Q: What does DFT (r2SCAN) give for Al12 In1 Mg16 (space group I-43m)?
A: The nearest neighbours (Al–Al) is 2.72 Å, the nearest neighbours (Mg–Al) is 2.88 Å, the nearest neighbours (Mg–Mg) is 3.04 Å and the nearest neighbours (Mg–In) is 3.11 Å.

Task: estimate the DFT (r2SCAN) result for Sc4 Sn3 (space group I-43d).
Answer: volume 23.9 Å³/atom

Q: What does DFT (r2SCAN) give for La6CoNiIn2 (space group P-1)?
A: The electrons per atom (filled shells, Ni 3d) is 8.8, the band centre from the Fermi level (filled shells, Ni 3d) is -2.78 eV, the electrons per atom (filled shells, In 5s) is 1.3, the band centre from the Fermi level (filled shells, In 5s) is -4.87 eV, the electrons per atom (filled shells, In 5p) is 2.4 and the band centre from the Fermi level (filled shells, In 5p) is -0.83 eV.

Task: estimate the DFT (r2SCAN) result for SrSc2F8 (space group C2/m).
Answer: elastic constant (C44) 41.2 GPa, elastic constant (C55) 61.4 GPa, elastic constant (C66) 9.3 GPa, elastic constant (C15) -4.6 GPa, elastic constant (C25) -20.0 GPa and elastic constant (C35) -17.5 GPa

Task: estimate the DFT (PBEsol) result for La6 Lu1 O2 Sc1 (space group Fm-3m) ((001) in-plane biaxial strain of +1%, no out-of-plane cell relaxation).
Answer: lowest optical phonon at the zone centre (negative if imaginary) 48.71 cm⁻¹

Q: What does r2SCAN+D3(BJ)-ATM give for TaPt3Zn2 (space group P4/mmm)?
A: The volume is 14.7 Å³/atom.

Task: estimate the r2SCAN with HSE06 band edges result for oxygen-site nitrogen in mullite-type Bi2Al4O9 (Wyckoff position 4g (0.14, 0.07, 0)) (remark: further charges may be stable).
Answer: transition level above valence band (+2/0) 0.67 eV, transition level below conduction band (+2/0) 3.42 eV, transition level above valence band (0/-1) 1.72 eV and transition level below conduction band (0/-1) 2.38 eV

Task: estimate the r2SCAN with HSE06 band edges result for nitrogen-site carbon in gallium mononitride (GaN).
Answer: zero phonon line (electron capture at charge 0) 2.23 eV, relaxation energy (electron capture at charge 0) 0.35 eV, mean phonon energy (electron capture at charge 0) 64 meV, lower bound on the Huang Rhys factor (electron capture at charge 0) 5.4, classical barrier to nonradiative capture (electron capture at charge 0) 2.56 eV and emission peak if radiative (electron capture at charge 0) 1.88 eV

Q: What does DFT (r2SCAN) give for the (10-1) surface plane of S3 Ta2 (space group P21/m) (terminated by S over S and S)?
A: The work function is 4.56 eV.

Q: What does r2SCAN with HSE06 band edges give for an oxygen antisite on the fluorine site in F2 Mg2 O3 Se1 (space group Pnma)?
A: The zero phonon line (electron capture at charge 0) is 4.22 eV, the relaxation energy (electron capture at charge 0) is 1.25 eV, the mean phonon energy (electron capture at charge 0) is 60 meV, the lower bound on the Huang Rhys factor (electron capture at charge 0) is 20.8, the classical barrier to nonradiative capture (electron capture at charge 0) is 1.75 eV and the emission peak if radiative (electron capture at charge 0) is 2.96 eV.

Q: What does DFT (r2SCAN) give for As1 O5 Sb1 (space group P212121) (temp. 300 K)?
A: The lattice thermal conductivity within one 100 nm grain (a) is 5.7 W/(m K), the lattice thermal conductivity within one 100 nm grain (b) is 2.3 W/(m K) and the lattice thermal conductivity within one 100 nm grain (c) is 3.0 W/(m K).

Task: estimate the DFT (r2SCAN) result for MgPtAuZn (space group F-43m).
Answer: reflectance (450 nm) 63 %, reflectance (550 nm) 59 %, reflectance (633 nm) 75 % and reflectance (650 nm) 79 %